Simulation summary

Calculations on a nanosheet of HfTiS$_{2}$Se$_{2}$ (Pm) (1-layer-thick film) with HSE06+D3 yield an energy of cleavage of 0.23 J/m^2.
Calculations on AuBe$_{2}$ (Fd$\bar{3}$m) with r2SCAN+rVV10 yield a G-modulus of 87 GPa and an elastic modulus of 221 GPa.
Calculations on Ba$_{3}$MgMn$_{6}$Cu$_{2}$As$_{6}$Te$_{2}$ (Imm2) with r²SCAN yield a maximum local magnetic moment of 3.96 μ_B, a saturation magnetization of 0.00 T and an energy change from FM to the most stable non-FM ordering of -421 meV per magnetic atom.
With r2SCAN+rVV10, we obtain for BaPb$_{4}$Te$_{5}$ (Immm) an average QTAIM atomic volume of Ba of 28.1 Å³, an average QTAIM atomic volume of Pb of 28.4 Å³ and an average QTAIM atomic volume of Te of 43.7 Å³.